DFT results

Crystal	Symmetry	Theory	Result
GeSb4Sn7	P2, monoclinic	DFT (PBEsol)	conventional cell volume 319.5 Å³; number of atoms in the cell 12
HfMgMoO6	P4_2nm, tetragonal	DFT (r2SCAN)	conventional cell volume 206.5 Å³; number of atoms in the cell 18
BaCdFP	P4/nmm, tetragonal	WC	conventional cell volume 171.8 Å³; number of formula units Z 2; volume per atom 21.47 Å³
S4SnTl2Zr	C2/c, monoclinic	r2SCAN+rVV10	conventional cell volume (Z = 4) 795.8 Å³
CuPb5Y	P4/mmm, tetragonal	r2SCAN+rVV10+SOC	conventional cell volume 187.6 Å³; number of atoms in the cell 7
IrO3Sr	Cmmm, orthorhombic	DFT (r2SCAN)	conventional cell volume 245.6 Å³; number of formula units Z 4; volume per atom 12.28 Å³
Ta3Co2Rh3	Cmmm	DFT (r2SCAN)	conventional cell volume 229.8 Å³; number of atoms in the cell 16; volume per atom 14.36 Å³
MoCoRh5In	Pmmm	DFT (r2SCAN)	conventional cell volume (8 atoms) 114.5 Å³